## β-tellurium(VI) oxide, +3% uniaxial strain along [0001], other dimensions held
r²SCAN results
mean nearest-neighbour (NN) spacing: 1.930 Å
minimum first-shell distance around Te: 1.930 Å
maximum first-shell Te–neighbour separation r_max: 1.930 Å